compound & symmetry & system & method & remark & Sommerfeld coefficient [mJ/(mol K²)] \\
\hline
Fe4NiAl5 & P4/mmm & - & PBEsol+DMFT & - & 41.44 \\
ThCr2Si2-type LaCo2Si2 & I4/mmm & - & PBEsol+DMFT & - & 8.995 \\
Mg2NiN2 & No. 12 & biaxial ε∥ = +3%, (001) plane & PBEsol+DMFT & - & 0.345 \\
Au2NiRhO4 & R-3m & 1 + 1 superlattice & PBEsol+DMFT & doubtful: the k-mesh, or the interpolation on it, may be too coarse & 27.648 \\
WIrCo2 & - & (010) film, about 9 Å thick ({10-10} on the underlying hexagonal axes) & PBEsol+DMFT & - & 20.592 \\
Ir3PdNi4 & Pmm2 & - & PBEsol+DMFT & - & 37.360 \\
Ba3Ni2O6 & No. 139 & - & PBEsol+DMFT & - & 60.85 \\
V3PdCu & No. 107 & (110) facet, 4.2 Å slab & PBEsol+DMFT & - & 22.270 \\